{"compound": "SrAg₆As₂", "space_group": "P4/mmm", "method": "r2SCAN", "unit-cell volume (Z = 1) [Å³]": 180.4, "volume per atom [Å³]": 20.04}
{"compound": "BiRuO3", "space_group": "R3c", "method": "SevenNet-l3i5 (machine-learned potential)", "cell volume (hexagonal axes, Z = 6) [Å³]": 384.1}
{"compound": "Hf₆Pd₁₆Al₇", "space_group": "Fm-3m", "method": "LDA", "unit-cell volume (Z = 4) [Å³]": 1768}
{"compound": "ZnTa₂O₆", "space_group": "P4₂/mnm", "method": "r2SCAN+D3", "volume of the unit cell [Å³]": 204.8, "number of formula units Z": 2}
{"compound": "wurtzite AgBr", "method": "LDA", "cell volume V [Å³]": 112.4, "number of formula units Z": 2}
{"compound": "PdNiGeSi", "space_group": "Pmn2₁", "method": "r2SCAN", "unit cell volume [Å³]": 112.7, "number of atoms in the cell": 8}
{"compound": "Y2MoN4", "space_group": "Fd-3m", "method": "r2SCAN", "unit-cell volume (Z = 8) [Å³]": 791.8}
{"compound": "RbSeF₅", "space_group": "Pnma", "method": "r2SCAN", "cell volume V (Z = 4) [Å³]": 471.8}
{"compound": "CaSc5In6", "space_group": "Immm", "method": "r2SCAN", "unit cell volume (Z = 2) [Å³]": 555.1}
{"compound": "HfSiO₄", "space_group": "Cmmm", "method": "PBE", "volume of the unit cell [Å³]": 125.0, "number of formula units Z": 2}
{"compound": "Zr3Au2Ga", "space_group": "P4/mmm", "method": "OFR2", "conventional cell volume (Z = 1) [Å³]": 112.3}
{"compound": "HfRh₂Sn₂", "space_group": "Pmmn", "method": "r2SCAN", "unit cell volume [Å³]": 193.9, "number of atoms in the cell": 10}
{"compound": "Ga₈P₆AsSb", "space_group": "Cm", "method": "PBE", "cell volume [Å³]": 710.7, "number of formula units Z": 2}
{"compound": "Zn2ZrTiTe6", "space_group": "Pm", "method": "r2SCAN+rVV10", "unit cell volume (80 atoms) [Å³]": 2332}
{"compound": "Ca₂CoRu₃Ge₄", "space_group": "P-4m2", "method": "r2SCAN", "unit cell volume (Z = 1) [Å³]": 175.8}
{"compound": "Y4In2O", "space_group": "P21/m", "method": "r2SCAN", "unit cell volume (14 atoms) [Å³]": 370.3}